Simulation summary

formula & symmetry & theory & result \\
\hline
NbHTe2 & R3m & DFT-HSE06 & calculated min. direct gap 2.06 eV; calculated Eg (with SOC) 1.45 eV; calculated direct band gap with SOC 1.89 eV \\
CdBrCl & R3m & HSE06+D3 & calculated min. direct gap 4.30 eV; calculated density 4.77 g cm⁻³; formation energy with respect to competing phases 6 meV atom⁻¹ \\
MnSeO3 & Pnma & DFT-HSE06 & calculated min. direct gap 4.77 eV \\
TiYbSbO6 & P312 & DFT-HSE06 & calculated min. direct gap 4.60 eV \\
TiNiIrGa & F-43m & DFT-HSE06 & calculated min. direct gap 1.21 eV \\
TiNpCdO6 & P-31c & DFT-HSE06 & calculated min. direct gap 3.46 eV \\
CaSr2GeI2 & C2/m & DFT-HSE06 & calculated min. direct gap 1.15 eV \\
LuGdS3 & Cmcm & DFT-HSE06 & calculated min. direct gap 1.86 eV \\
C8H9BrF3NO & P1 & DFT-HSE06 & calculated min. direct gap 5.35 eV; calculated Eg (with SOC) 5.26 eV \\
SnGeO3 & C2/c & DFT-r2SCAN & calculated min. direct gap 2.17 eV; calculated Eg (with SOC) 1.75 eV \\
ordered Mg0.2Zn0.8S & Pmn2_1 & DFT-HSE06 & calculated min. direct gap 3.35 eV \\
IrSnRhO6 & P4_2nm & DFT-HSE06 & calculated min. direct gap 0.89 eV \\
K2Rb3IO6 & C2/m & DFT-HSE06 & calculated min. direct gap 3.47 eV; calculated Eg (with SOC) 3.46 eV; calculated direct band gap with SOC 3.48 eV \\
HgHF3 & P2_1/c & DFT-HSE06 & calculated min. direct gap 3.60 eV; calculated Eg (with SOC) 3.35 eV; calculated direct band gap with SOC 3.38 eV \\
UNa3Sb3Se8 & R-3m & r2SCAN+rVV10 & calculated min. direct gap 0.92 eV; calculated Eg (with SOC) 0.52 eV \\
YAsO3 & Pna2_1 & r2SCAN+rVV10 & calculated min. direct gap 3.44 eV \\